DFT results

formula & symmetry & functional & result \\
\hline
orthorhombic MgInGa$_{14}$ & Amm2 & r²SCAN & interband ε2 (3 eV) 7.2; interband ε2 (5 eV) 1.7 \\
tetragonal AgGe$_2$Te$_4$ & P$\bar{4}$2m & r2SCAN+rVV10 & interband ε2 (3 eV) 8.8; interband ε2 (5 eV) 8.3 \\
orthorhombic Zr$_2$AuZn & Amm2 & r²SCAN & interband ε2 (0.5 eV) 64; interband ε2 (0.75 eV) 53; interband ε2 (1 eV) 35; interband ε2 (1.25 eV) 23; interband ε2 (1.5 eV) 22; interband ε2 (2 eV) 14 \\
La5Bi4S & Immm & r2SCAN+rVV10 & interband ε2 (3 eV) 11; interband ε2 (5 eV) 9.5 \\
tetragonal Y$_4$GeTe$_3$ & I4/mmm & r2SCAN+rVV10 & interband ε2 (0.5 eV) 10; interband ε2 (0.75 eV) 12; interband ε2 (1 eV) 4.3; interband ε2 (1.25 eV) 3.9; interband ε2 (1.5 eV) 4.8; interband ε2 (2 eV) 6.9 \\
tetragonal YAgP$_2$ & P4/nmm & r²SCAN & interband ε2 (0.5 eV) 15; interband ε2 (0.75 eV) 19; interband ε2 (1 eV) 13; interband ε2 (1.25 eV) 11; interband ε2 (1.5 eV) 9.3; interband ε2 (2 eV) 9.7 \\
monoclinic La$_2$PdSn$_2$ & C2/m & r²SCAN & interband ε2 (3 eV) 11; interband ε2 (5 eV) 8.2 \\
hexagonal Ti$_3$MnRu$_2$Al$_3$ & P$\bar{6}$2m & r²SCAN & interband ε2 (3 eV) 26; interband ε2 (5 eV) 9.0 \\
orthorhombic YNi$_3$Zn$_2$ & Cmmm & r²SCAN & interband ε2 (0.5 eV) 92; interband ε2 (0.75 eV) 58; interband ε2 (1 eV) 34; interband ε2 (1.25 eV) 25; interband ε2 (1.5 eV) 23; interband ε2 (2 eV) 18 \\
orthorhombic BaIn$_4$Sn$_2$ & Cmmm & r²SCAN & interband ε2 (0.5 eV) 86; interband ε2 (0.75 eV) 55; interband ε2 (1 eV) 60; interband ε2 (1.25 eV) 50; interband ε2 (1.5 eV) 36; interband ε2 (2 eV) 26 \\
orthorhombic Ni$_2$PtGe & Cmcm & r²SCAN & interband ε2 (0.5 eV) 63; interband ε2 (0.75 eV) 48; interband ε2 (1 eV) 33; interband ε2 (1.25 eV) 26; interband ε2 (1.5 eV) 23; interband ε2 (2 eV) 18 \\
tetragonal Sr$_3$YIn$_4$ & P4/mmm & r²SCAN & interband ε2 (0.5 eV) 60; interband ε2 (0.75 eV) 27; interband ε2 (1 eV) 21; interband ε2 (1.25 eV) 17; interband ε2 (1.5 eV) 18; interband ε2 (2 eV) 16 \\
BaNiPdGe2 & I-4m2 & r²SCAN & interband ε2 (0.5 eV) 16; interband ε2 (0.75 eV) 11; interband ε2 (1 eV) 15; interband ε2 (1.25 eV) 22; interband ε2 (1.5 eV) 26; interband ε2 (2 eV) 9.0 \\
tetragonal Ba$_2$Pd$_4$PtBi$_3$ & P$\bar{4}$m2 & r2SCAN+rVV10 & interband ε2 (3 eV) 7.6; interband ε2 (5 eV) 6.4 \\
orthorhombic Sc$_3$Ga$_5$ & Cmcm & r²SCAN & interband ε2 (3 eV) 13; interband ε2 (5 eV) 12 \\
tetragonal NiIrGaAl & P4mm & r²SCAN & interband ε2 (0.5 eV) 52; interband ε2 (0.75 eV) 35; interband ε2 (1 eV) 21; interband ε2 (1.25 eV) 26; interband ε2 (1.5 eV) 23; interband ε2 (2 eV) 9.7 \\
tetragonal TmCuAs$_2$ & P4/nmm & r²SCAN & interband ε2 (3 eV) 13; interband ε2 (5 eV) 8.1 \\
rhombohedral Mg$_2$Zr$_2$Ir$_3$ & R$\bar{3}$m & r²SCAN & interband ε2 (0.5 eV) 53; interband ε2 (0.75 eV) 50; interband ε2 (1 eV) 36; interband ε2 (1.25 eV) 29; interband ε2 (1.5 eV) 20; interband ε2 (2 eV) 17 \\
tetragonal Hg$_4$CdF$_{12}$ & I4/mmm & r²SCAN & interband ε2 (0.5 eV) 4.4; interband ε2 (0.75 eV) 3.6; interband ε2 (1 eV) 1.2; interband ε2 (1.25 eV) 0.45; interband ε2 (1.5 eV) 0.14; interband ε2 (2 eV) 0.68 \\
MnRu2Zn & P4/mmm & r²SCAN & interband ε2 (3 eV) 19; interband ε2 (5 eV) 7.8 \\
rhombohedral ScPd$_3$Au$_3$ & R$\bar{3}$ & r²SCAN & interband ε2 (0.5 eV) 96; interband ε2 (0.75 eV) 41; interband ε2 (1 eV) 28; interband ε2 (1.25 eV) 26; interband ε2 (1.5 eV) 26; interband ε2 (2 eV) 21 \\
Ce2Sb & I4/mmm & r2SCAN+rVV10 & interband ε2 (3 eV) 12; interband ε2 (5 eV) 8.7 \\
tetragonal molybdenum monoboride & I4$_1$/amd & r²SCAN & interband ε2 (0.5 eV) 79; interband ε2 (0.75 eV) 68; interband ε2 (1 eV) 53; interband ε2 (1.25 eV) 40; interband ε2 (1.5 eV) 34; interband ε2 (2 eV) 29 \\
orthorhombic NbFeNiRh & Pmmm & r²SCAN & interband ε2 (0.5 eV) 37; interband ε2 (0.75 eV) 32; interband ε2 (1 eV) 25; interband ε2 (1.25 eV) 30; interband ε2 (1.5 eV) 39; interband ε2 (2 eV) 49 \\
monoclinic La$_6$SnSe$_5$ & C2/m & r2SCAN+rVV10 & interband ε2 (3 eV) 6.0; interband ε2 (5 eV) 7.1 \\
orthorhombic SnSiP$_3$ & Pnma & r²SCAN & interband ε2 (3 eV) 17; interband ε2 (5 eV) 14 \\
tetragonal Pt$_2$ZnAl & P4/mmm & r²SCAN & interband ε2 (3 eV) 13; interband ε2 (5 eV) 5.9 \\
tetragonal EuAgSeF & P4/nmm & r²SCAN & interband ε2 (0.5 eV) 3.2; interband ε2 (0.75 eV) 2.5; interband ε2 (1 eV) 5.7; interband ε2 (1.25 eV) 2.6; interband ε2 (1.5 eV) 1.9; interband ε2 (2 eV) 0.63 \\
tetragonal BaAg$_2$Ge$_2$ & I4/mmm & r²SCAN & interband ε2 (3 eV) 10; interband ε2 (5 eV) 7.3 \\
tetragonal Pd$_5$InP & P4/mmm & r²SCAN & interband ε2 (3 eV) 10; interband ε2 (5 eV) 5.3 \\
orthorhombic Ca$_3$Ag$_3$Al$_8$ & Immm & r²SCAN & interband ε2 (3 eV) 17; interband ε2 (5 eV) 4.4 \\
rhombohedral Li$_3$Au$_3$In$_2$ & R3m & r²SCAN & interband ε2 (0.5 eV) 96; interband ε2 (0.75 eV) 62; interband ε2 (1 eV) 39; interband ε2 (1.25 eV) 23; interband ε2 (1.5 eV) 14; interband ε2 (2 eV) 13 \\